DFT results

Q: What does r²SCAN+rVV10 give for CuMn2Te4 (Fd-3m)?
A: The E_above_hull is 0.0 meV/atom, the energy of cohesion is 3.39 eV per atom, the electronic DOS g(E_F) is 0.39 per eV per atom, the γ_bare is 6.51 mJ/(mol K²), the ρ_calc is 6.40 g/cm^3 and the SOC-corrected formation energy is -0.373 eV per atom.